First-principles data

monoclinic Co3Ti3Te2O16 in #8 / r2SCAN+U / total spin magnetic moment with spin-orbit coupling 3.00 μB per formula unit
tetragonal Nb3Mo4Cu in #139 / HSE06 / lowest optical-branch frequency at the BZ center (negative for an imaginary mode) 95.43 cm^-1
monoclinic La6BiP2Se3 in #12 / r2SCAN+rVV10 / ρλ along the worst axis 40.1 ×10⁻¹⁶ Ω m²
orthorhombic KSrPO4 in #62, (101) facet, outermost layer 2 O, subsurface K, from the bulk band edges / r2SCAN / surface electron affinity (EA) -0.32 eV
tetragonal NdMn2Ge2 in #139 / r2SCAN / density of electronic states at εF 0.45 per eV per atom
rhombohedral KZn4P3 in #166 / PBEsol (remark: without LO-TO splitting) / highest Γ-point phonon frequency 329 cm^-1
triclinic Ba8Al10O5(BO3)12 in #2, La_Ba defect, site 2i at 0.3 0.93 0.85 / r2SCAN with HSE06 band edges (remark: further charges may be stable) / unpaired electron count at charge +1 0.00 / unpaired electron count at charge 0 1
Nb3Al2C(100) on top of Hf3Si2(100) / r2SCAN+rVV10 / work per unit area to separate the interface into two free surfaces 4.69 J m⁻² / minimum atom–atom distance between film and substrate 2.21 Å / work function difference (Nb3Al2C minus Hf3Si2) 0.770 eV
monoclinic Ce2Ta2O7Cl2 in #12 / r2SCAN+U / Ce spin moment magnitude (with SOC) 0.92 Bohr magnetons
orthorhombic RbCuBeSe2 in #67 / r2SCAN / ΔE(VB1–VB2) 0.90 eV
C10H10O2S2 in C2/c, -1.5% biaxial strain in the (010) plane / HSE06+D3 (remark: doubtful) / hole effective mass (harmonic mean over directions) 4.110 m_0
chalcopyrite BeSnAs2 in I-42d, electrons / r2SCAN + SOC (remark: The undoped crystal's own electrons and holes change the coefficient by 10 μV/K or more up to 10¹⁸ per cm³ at 900 K, and the second set's often at heavier doping and lower temperature too. Those values hang on the gap, and on giving electrons and holes the same relaxation time. r2SCAN usually makes a gap too narrow. HSE06 gives these bands a gap of 1.22 eV) / Seebeck coefficient at 300 K and a carrier concentration of 1e+18 cm⁻³ -440 μV K⁻¹ / Seebeck coefficient at 300 K and a carrier concentration of 1e+19 cm⁻³ -247 μV K⁻¹ / Seebeck coefficient at 300 K and a carrier concentration of 1e+20 cm⁻³ -94 μV K⁻¹ / Seebeck coefficient at 300 K and a carrier concentration of 1e+21 cm⁻³ -50 μV K⁻¹